Calculated properties

ScRuCu2 in P4/mmm / DFT-r2SCAN / scandium 3d occupation number per atom: 2.0 / centre of gravity of the occupied Sc 3d states with respect to the Fermi energy: -2.46 eV / ruthenium 4d occupation number per atom: 7.7 / centre of gravity of the occupied Ru 4d states with respect to the Fermi energy: -1.94 eV / copper 3d occupation number per atom: 9.7 / centre of gravity of the occupied Cu 3d states with respect to the Fermi energy: -3.11 eV